First-principles data

LuWO4 (space group I41/a) by r²SCAN+U -> average spin moment ms per W site including the moments it induces 1 μB
Rb2EuCl4 (space group I4/mmm) by r²SCAN+U -> average spin moment ms per Eu site including the moments it induces 6.97 μB
Cr2V2OF6 (space group Fd-3m) by r²SCAN+U -> average spin moment ms per Cr site including the moments it induces 4 μB, average spin moment ms per V site including the moments it induces 3 μB
RhZnY2O6 (space group P2_1/c, no. 14) by r2SCAN -> average spin moment ms per Rh site including the moments it induces 1 μB